Calculations on Ru₂Cr₃V₄ (P3̄m1, no. 164) with r2SCAN yield a main component Vzz of the EFG tensor at Ru of -0.03 ×10²¹ V/m².

Calculations on YCsGeBr₆ (P312, no. 149) with r²SCAN+rVV10 yield a main component Vzz of the EFG tensor at Cs of -4.00 ×10²¹ V/m², an electric field gradient asymmetry η at the cesium nucleus of 0.00, a Cs quadrupolar coupling constant CQ (absolute value) of 0.332 MHz, a frequency of the uppermost Cs NQR line of 0.071 MHz, a main component Vzz of the EFG tensor at Y of -0.133 ×10²¹ V/m² and an electric field gradient asymmetry η at the yttrium nucleus of 0.00.

Calculations on Al₃Au₂CuHf₃ (P6̄2m, no. 189) with r2SCAN yield a main component Vzz of the EFG tensor at Al of -0.94 ×10²¹ V/m², an electric field gradient asymmetry η at the aluminum nucleus of 0.32, an Al quadrupolar coupling constant CQ (absolute value) of 3.34 MHz and a frequency of the uppermost Al NQR line of 0.984 MHz.

With r2SCAN, we obtain for Sn₂Cu₆Ca (P4/mmm, no. 123) a main component Vzz of the EFG tensor at Ca of 0.40 ×10²¹ V/m², an electric field gradient asymmetry η at the calcium nucleus of 0.00, a Ca quadrupolar coupling constant CQ (absolute value) of 0.395 MHz, a frequency of the uppermost Ca NQR line of 0.085 MHz, a main component Vzz of the EFG tensor at Sn of 9.75 ×10²¹ V/m² and an electric field gradient asymmetry η at the tin nucleus of 0.00.

With r2SCAN, we obtain for UIrAl (P-62m) a main component Vzz of the EFG tensor at Al of -1.64 ×10²¹ V/m², an electric field gradient asymmetry η at the aluminum nucleus of 0.69, an Al quadrupolar coupling constant CQ (absolute value) of 5.80 MHz and a frequency of the uppermost Al NQR line of 1.62 MHz.

With r2SCAN, we obtain for Ni₉Fe₂Mn (P4/mmm, no. 123) a main component Vzz of the EFG tensor at Mn of 0.11 ×10²¹ V/m², an electric field gradient asymmetry η at the manganese nucleus of 0.00, a Mn quadrupolar coupling constant CQ (absolute value) of 0.842 MHz, a frequency of the uppermost Mn NQR line of 0.253 MHz and a main component Vzz of the EFG tensor at Fe of -0.02 ×10²¹ V/m².

With r2SCAN, we obtain for Ag₆YCa (Pm3̄, no. 200) a main component Vzz of the EFG tensor at Ca of 0.00 ×10²¹ V/m², a main component Vzz of the EFG tensor at Y of 0.00 ×10²¹ V/m², a main component Vzz of the EFG tensor at Ag of -7.33 ×10²¹ V/m² and an electric field gradient asymmetry η at the silver nucleus of 0.24.

Calculations on InPd₂Y₂ (Immm, no. 71) with r2SCAN yield a main component Vzz of the EFG tensor at Y of 3.20 ×10²¹ V/m², an electric field gradient asymmetry η at the yttrium nucleus of 0.08, a main component Vzz of the EFG tensor at Pd of 14.0 ×10²¹ V/m², an electric field gradient asymmetry η at the palladium nucleus of 0.00, a Pd quadrupolar coupling constant CQ (absolute value) of 223 MHz and a frequency of the uppermost Pd NQR line of 66.9 MHz.